Calculated properties

DySBr (Pmmn)
functional: rVV10
unit-cell volume: 175.5 Å³
number of atoms in the cell: 6

TaVO5 (Pm)
functional: PBEsol
conventional cell volume: 86.33 Å³
number of atoms in the cell: 7

tetragonal ZrIr2In (P4/mmm)
functional: LAK
unit cell volume (4 atoms): 71.15 Å³

rocksalt AgCl
functional: optB88-vdW
cell volume V: 175.8 Å³
number of formula units Z: 4

Hf2SiGeO8 (Immm)
functional: MACE-MPA-0 (machine-learned potential)
unit-cell volume (24 atoms): 256.1 Å³
volume per atom: 10.67 Å³

monoclinic SrTa2O6 (C2/m)
functional: PET-OMAD-S+D3(BJ) (machine-learned potential)
cell volume V (18 atoms): 256.6 Å³
volume per atom: 14.26 Å³

tetragonal LaB2C2 (P4/mbm)
functional: r2SCAN
cell volume V: 116.2 Å³
number of atoms in the cell: 10

rhombohedral Zn(OH)2 (R-3m)
functional: r2SCAN+rVV10
unit-cell volume (hexagonal axes): 123.3 Å³
number of formula units Z: 3

high-temperature Ru2Ge3
functional: HSE06
unit-cell volume: 300.6 Å³
number of formula units Z: 4

tetragonal CaYAlO4 (I4mm)
functional: r2SCAN+rVV10
conventional cell volume (Z = 2): 155.1 Å³

orthorhombic Hf4TiV (Amm2)
functional: N12
unit cell volume: 232.6 Å³
number of formula units Z: 2
volume per atom: 19.38 Å³

rhombohedral LaNiPtGa (R3m)
functional: SevenNet-0 (machine-learned potential)
unit cell volume (hexagonal axes, 12 atoms): 240.6 Å³

Pt2AgSe3 (P-3m1)
functional: HSE06
cell volume V (12 atoms): 253.3 Å³

CaMgPd (Pnma)
functional: r2SCAN
volume of the conventional unit cell: 268.3 Å³
number of atoms in the cell: 12
volume per atom: 22.36 Å³

monoclinic In2Si2O7 (P21/c)
functional: r2SCAN
volume of the conventional unit cell (Z = 2): 261.4 Å³
volume per atom: 11.88 Å³

monoclinic PtNi3Si4 (Pm)
functional: SevenNet-l3i5 (machine-learned potential)
unit cell volume: 103.5 Å³
number of formula units Z: 1

orthorhombic ZnAlInO4 (Imma)
functional: r2SCAN
unit cell volume (28 atoms): 309.7 Å³

tetragonal Zn2SnSe4 (I-42m)
functional: SevenNet-0 (machine-learned potential)
unit cell volume (Z = 2): 373.7 Å³
volume per atom: 26.70 Å³

tetragonal Ba2HfO4 (I4/mmm)
functional: r2SCAN+D3(BJ)-ATM
cell volume (Z = 2): 232.4 Å³

Hg2SnGeAs4 (I-4)
functional: SG4
volume of the unit cell: 424.5 Å³
number of formula units Z: 2

Lu3Zr2N2 (P-3m1)
functional: r2SCAN
cell volume: 129.8 Å³
number of formula units Z: 1

half-Heusler LiZnAs (F-43m)
functional: WC
conventional cell volume: 204.8 Å³
number of formula units Z: 4

Ba2CoReO6 (Fm-3m)
functional: r2SCAN+U
unit-cell volume (Z = 4): 530.4 Å³
volume per atom: 13.26 Å³

orthorhombic Bi2TiO5 (Cmc21)
functional: r2SCAN+D4
conventional cell volume: 497.3 Å³
number of atoms in the cell: 32
volume per atom: 15.54 Å³

Sc2SiSe (R-3m)
functional: PET-OMAD-S (machine-learned potential)
unit cell volume (hexagonal axes): 237.6 Å³
number of atoms in the cell: 12

monoclinic Nb3Rh2As2 (C2/m)
functional: r2SCAN+rVV10
unit cell volume (Z = 4): 444.1 Å³

rhombohedral KSnCl3 (R3c)
functional: r2SCAN+rVV10
cell volume V (hexagonal axes): 975.0 Å³
number of formula units Z: 6

trigonal Mn2ZnTe3 (P-3m1)
functional: MACE-MPA-0 (machine-learned potential)
cell volume V (6 atoms): 145.4 Å³

gray antimony (Sb)
functional: PBEsol
unit cell volume (hexagonal axes, 6 atoms): 179.4 Å³
volume per atom: 29.89 Å³

monoclinic K3NaAg2SbBi (Pm)
functional: SevenNet-l3i5 (machine-learned potential)
unit cell volume (8 atoms): 275.2 Å³

tetragonal BeCdSn2P4 (I-4)
functional: r2SCAN+rVV10
unit cell volume: 357.0 Å³
number of formula units Z: 2

monoclinic CuBr2 (C2/m)
functional: LDA
remark: doubtful: it relaxed to a cell whose proportions differ from the given one's by over 8%
volume of the conventional unit cell: 131.1 Å³
number of atoms in the cell: 6